Simulation summary

crystal	symmetry	system	method	result
KGeH₃	Pnma	temperature: 300	Boltzmann equation in r2SCAN	mean phonon Γ/ω at 300 K (r2SCAN BTE) 11.53 %
Cs4VSe4	P42/nmc	temperature: 300	Boltzmann equation in r2SCAN	mean phonon Γ/ω at 300 K (r2SCAN BTE) 7.30 %; coherence fraction κ_C/(κ_P + κ_C) at 300 K from r2SCAN BTE calculations 27.00 %